First-principles data

crystal & space group & system & theory & heat of solution of Lu [eV] & heat of solution of Lu at saturation [eV] & change of volume by one atom of Lu [Å³] \\
\hline
W7Mo & R-3m & dilute Lu solute & DFT-r2SCAN & 1.17 & 1.17 & 5.3 \\